compound  symmetry  case  method  remark  result
orthorhombic Ir6RuW5  #71  ruthenium-99 Mössbauer spectra  r²SCAN  -  δ(Ru) relative to metallic Ru -0.15 mm/s; e²qQ for Ru 0.11 mm/s; electric field gradient V_zz at Ru 1.37 ×10²¹ V/m²; Ru-site field-gradient asymmetry parameter 0.35
Rb2CrCl2Br2  I4/mmm  on the lattice of Rb2MgCl2Br2  PBEsol+DMFT  -  calculated VBM–CBM gap 0.24 eV
orthorhombic CrMo2Pd6Zn3  #65  -  GGA-PBEsol  not the ground state  V/N 14.1 Å3/atom
tetragonal CuFePd6  #123  -  GGA-PBEsol  -  electron-phonon resistivity at 300 K 6.3 μΩ cm
monoclinic BiIn6Sb2SeTe2  #12  -  r²SCAN  -  V/N 28.6 Å3/atom
orthorhombic CuMo3  #71  -  HSE  -  lowest optical phonon frequency at Γ (imaginary shown as negative) 130.5 1/cm
kermesite (OS2Sb2)  #2  tellurium substitutional on antimony, site 2i at 0.04 0.67 0.13  r2SCAN+rVV10 with HSE06 band edges  further charges may be stable  (0/+1) defect level above the top of the valence band 1.83 eV
monoclinic BBrMg2N2  #15  -  r²SCAN  -  K/μ 2.40; longitudinal speed of sound 6.22 km s⁻¹; transverse acoustic velocity 3.22 km s⁻¹; mean sound velocity v_m 3.60 km s⁻¹; T_Debye 431 K; lower limit of lattice thermal conductivity 1.1 W/(m·K)